Simulation summary

AgPN2 (I-42d) by r²SCAN+rVV10 -> ρ_calc 6.33 g/cm^3, crystal binding energy relative to isolated atoms 4.30 eV atom⁻¹
Co₃GaGe₂ (P6/mmm, #191) by DFT-r2SCAN -> magnetic moment 0.0 μB per atom
Ni₇P₄ (P4̄3m, #215) by DFT-PBEsol -> charge-current spin polarization Pj (majority spin positive) 0.0 %
La₃LuO₆(010) slab (Cm, #8), 3.8-Å-thick slab by r²SCAN+D3(BJ) -> E_vac − E_CBM 1.1 eV
Ga₅Rh₄Ru (P4/m, #83) by DFT-r2SCAN -> magnetic moment 0.0 μB per atom
H₄Li₂Mg (Imma, #74) by a fit to the RPA's screening (on r²SCAN's bands) -> screening wavenumber 1.15 Å⁻¹
rock-salt zirconium(IV) carbide (Fm3̄m, #225), 1.5 GPa by DFT-PBEsol -> theoretical bandgap 0.0 eV
ZrNi2Al5 (I4/mmm) by DFT-r2SCAN -> shear modulus of elasticity 95 GPa, Young's modulus of elasticity 230 GPa
SrSnN2 (R-3m) by DFT-HSE06 -> heat of formation -0.2 eV atom⁻¹
C₃HfZr₂ (I4/mmm, #139) by DFT (LDA) -> cell volume per atom 12 Å³ per atom
Cs₂InLi₃S₄ (P4₂22, #93) by DFT-r2SCAN -> heat of formation -1.4 eV atom⁻¹
Hf₂O₈TiZr (Pm, #6), uniaxial strain ε = -1.6% along [010] by DFT-PBEsol -> cell volume per atom 11 Å³ per atom